Computed values

C12H9ClN2O (P-1, #2)
functional: r²SCAN+rVV10
nearest neighbours (H–N): 1.02 Å
nearest neighbours (C–H): 1.08 Å
nearest neighbours (C–O): 1.23 Å
nearest neighbours (C–N): 1.33 Å
nearest neighbours (C–C): 1.38 Å
nearest neighbours (C–Cl): 1.74 Å

AlZn3Ni12 (P4/mmm, #123)
functional: r²SCAN
nearest neighbours (Ni–Al): 2.49 Å
nearest neighbours (Ni–Ni): 2.49 Å
nearest neighbours (Ni–Zn): 2.50 Å

Pd3TiHf2 (Cmmm, #65)
functional: r²SCAN
nearest neighbours (Hf–Pd): 2.77 Å
nearest neighbours (Ti–Pd): 2.81 Å

CePb2Cs3S6 (C2/m, #12)
functional: r²SCAN+rVV10
nearest neighbours (Ce–S): 2.75 Å
nearest neighbours (Pb–S): 2.91 Å
nearest neighbours (Cs–S): 3.44 Å